{"compound": "Nb3S4", "space_group": "No. 176", "method": "r2SCAN meta-GGA", "heat capacity at constant pressure (T = 300 K) [J/(mol K)]": 156.1, "specific heat capacity at 300 K [J/g·K]": 0.384, "electronic heat capacity [J/(mol K)]": 2.1}
{"compound": "Zr3Ti3CoAs2", "space_group": "No. 189", "method": "r2SCAN meta-GGA", "hull distance [meV atom⁻¹]": 16, "atomization energy per atom [eV atom⁻¹]": 5.43, "density of states at the Fermi level [per eV per atom]": 1.01, "band-structure Sommerfeld coefficient γ_band [mJ/(mol K²)]": 21.51, "ρ_calc [g/cm³]": 6.64}
{"compound": "infinite-layer SrCuO2", "space_group": "No. 123", "method": "PET-OMAD-S (machine-learned potential)", "lowest ω_opt(Γ) (< 0 if imaginary) [cm-1]": 142.3, "average linear thermal expansion coefficient at 300 K [10⁻⁶/K]": 11.91, "mode-averaged Grüneisen parameter at T = 300 K": 1.451, "Cp (300 K) [J/(mol K)]": 88.52, "entropy at 298.15 K [J/(mol K)]": 99.80}
{"compound": "ordered NiTe0.5Se1.5", "space_group": "No. 166", "system": "two-dimensional crystal, number of layers: 1", "method": "PBEsol+DMFT", "Sommerfeld constant [mJ/(mol K²)]": 3.735}